compound; symmetry; system; functional; result; expt.
Ca2NiO6Po; P21/c, no. 14; -; r²SCAN+U; "calculated minimum direct band gap 1.29 eV; calculated energy gap including spin-orbit interaction 1.31 eV"; -
CrFr2H6K; Fm-3m, no. 225; -; HSE06; "calculated minimum direct band gap 4.64 eV; calculated energy gap including spin-orbit interaction 4.63 eV"; -
C3H12BN; R3m, no. 160; -; HSE06; "calculated minimum direct band gap 8.09 eV; calculated energy gap including spin-orbit interaction 7.99 eV"; -
wurtzite BeO; P63mc, no. 186; structure from r2SCAN relaxation; QSGW with the vertex; calculated minimum direct band gap 11.61 eV; band gap = 10.6 eV